- LaAgK2Cl6 (Fm-3m): LDA cell volume (Z = 4) 1193 Å³
- Sn2PtSe6 (P-3m1): rev-vdW-DF2 volume of the unit cell 224.0 Å³, number of formula units Z 1, volume per atom 24.89 Å³
- geversite (PtSb2): PBE unit cell volume (Z = 4) 281.4 Å³
- NbTa5N6 (P-6): BLYP unit cell volume 144.6 Å³, number of formula units Z 1
- GaAlSe5 (I-4): LDA+SOC cell volume V (Z = 2) 321.5 Å³, volume per atom 22.96 Å³
- Ca2NaC6S2 (P2_1/m): r2SCAN unit cell volume (22 atoms) 336.8 Å³, volume per atom 15.31 Å³
- BiFeIrO6 (P-31c): r2SCAN+U unit cell volume 209.2 Å³, number of formula units Z 2
- Li8CoO6 (P63cm): PBE unit cell volume 287.2 Å³, number of atoms in the cell 30, volume per atom 9.573 Å³
- CuPt-ordered In2PAs (R3m): PET-OMAD-S (machine-learned potential) unit cell volume (hexagonal axes) 321.5 Å³, number of formula units Z 3, volume per atom 26.79 Å³
- Sr3Sc4O9 (R3): r2SCAN volume of the unit cell (hexagonal axes, Z = 3) 656.6 Å³
- AlPN2 (R3m): TPSS unit-cell volume (hexagonal axes, 12 atoms) 125.5 Å³
- TiAlSe3 (P2_1/m): r2SCAN+rVV10 cell volume V 229.5 Å³, number of formula units Z 2, volume per atom 22.95 Å³
- LiAlP2S6 (P312): r2SCAN volume of the unit cell 200.5 Å³, number of atoms in the cell 10
- BeRbSb (P-6m2): LDA volume of the unit cell (3 atoms) 82.71 Å³, volume per atom 27.57 Å³
- YGe64 (P-43m): r2SCAN unit cell volume 1502 Å³, number of formula units Z 1, volume per atom 23.11 Å³
- V3Ru3Ga2 (R3m): r2SCAN+SOC volume of the conventional unit cell (hexagonal axes) 320.8 Å³, number of atoms in the cell 24
- ZrSSe (P6_3mc): r2SCAN+rVV10 unit cell volume (6 atoms) 147.4 Å³, volume per atom 24.57 Å³
- Al4GaAs4Sb (R3m): PBEsol cell volume V (hexagonal axes) 718.2 Å³, number of atoms in the cell 30
- zinc-blende SiGe: PET-MAD-S 1.6 (machine-learned potential) volume of the unit cell 171.3 Å³, number of formula units Z 4
- In3P2Sb (Imm2): PBEsol conventional cell volume (12 atoms) 335.7 Å³, volume per atom 27.97 Å³
- Na2O (Pnma): PBEsol unit cell volume (12 atoms) 158.3 Å³, volume per atom 13.19 Å³
- Ga4Rh2ThEr (Amm2): r2SCAN cell volume 295.2 Å³, number of atoms in the cell 16
- GeSc2Se2Te2 (Imm2): LDA volume of the unit cell 343.6 Å³, number of atoms in the cell 14, volume per atom 24.54 Å³
- Ta2NbN3 (P63/mmc): PBEsol volume of the unit cell 127.3 Å³, number of atoms in the cell 12, volume per atom 10.61 Å³